formula	symmetry	system	method	remark	mean outward displacement of first-shell atoms from the defect site [Å]	maximum host-atom displacement [Å]
NbPdGe	P-62m	neutral Ge antisite on the Pd site (Ge_Pd), simulation box of 27 atoms	DFT (r2SCAN)	-	0.198	0.252
Mg3MnN3	Cmcm	neutral Mg vacancy (5-fold site), 28-atom cell	DFT (r2SCAN)	-	0.121	0.193
Ba3Ru2NiO9	P-3m1	neutral Ba vacancy (site 1 of 2), 30-atom cell	DFT (r2SCAN)	not the ground state; doubtful	-0.008	1.586
La4Pt3Au	Pm-3m	neutral Au-on-La antisite (next to 2 Au and 4 Pt), 32-atom cell	DFT (PBEsol)	-	-0.206	0.599
ordered In0.5Al0.5As0.5Sb0.5	Cm	neutral vacancy on the As sublattice (V_As) (site 3 of 4), simulation box of 32 atoms	DFT (r2SCAN)	-	-0.220	1.608
LaPdAuAg	R3m	neutral vacancy on the Pd sublattice (V_Pd), simulation box of 32 atoms	DFT (r2SCAN)	-	-0.005	0.119
Sc2Hf3NbN6	C2/m	neutral vacancy on the N sublattice (V_N) (site 1 of 2), simulation box of 36 atoms	DFT (r2SCAN)	-	0.042	0.122
Zn-kapellasite (H6Cu3ZnO6Cl2)	-	neutral Zn antisite on the Cu site (Zn_Cu), simulation box of 36 atoms	DFT (r2SCAN)	-	0.070	0.179
VPt2Pd6	Fmmm	neutral vacancy on the Pt sublattice (v_Pt), simulation box of 27 atoms	DFT (r2SCAN)	-	-0.051	0.188
FeAg2ZnO4	P2/m	neutral Fe antisite on the Ag site (Fe_Ag) (site 2 of 2), simulation box of 32 atoms	DFT (r2SCAN)	-	-0.234	0.238
H2MnAsO5	C2/c	neutral As vacancy, 36-atom cell	hybrid DFT (HSE06)	not the ground state; doubtful	0.112	0.623
distrontium stannate	Pbam	neutral vacancy on the Sr sublattice (V_Sr), simulation box of 28 atoms	DFT (r2SCAN)	-	0.186	0.433
CeNi4B	P6/mmm	neutral vacancy on the Ni sublattice (V_Ni) (6-fold site), simulation box of 36 atoms	DFT (r2SCAN)	-	0.004	0.145
As5Te7I	P1	neutral I antisite on the Te site (I_Te) (site 3 of 7), simulation box of 26 atoms	r²SCAN+D3(BJ)	-	0.217	0.728
LaPd3S4	Pm-3n	neutral Pd vacancy, 32-atom cell	DFT (r2SCAN)	-	0.075	0.077
YRhBC	P4/nmm	neutral C antisite on the B site (C_B), simulation box of 32 atoms	DFT (r2SCAN)	-	-0.124	0.124
Ru6CoCuAl8	P4/mmm	neutral vacancy on the Ru sublattice (V_Ru) (site 4 of 4), simulation box of 32 atoms	DFT (r2SCAN)	-	-0.009	0.056
TmNi4In	F-43m	neutral vacancy on the Tm sublattice (V_Tm), simulation box of 24 atoms	DFT (PBEsol)	-	-0.074	0.406
Hf5Nb3CN7	Pm	neutral vacancy on the Nb sublattice (V_Nb) (site 3 of 3), simulation box of 32 atoms	DFT (r2SCAN)	-	0.091	0.251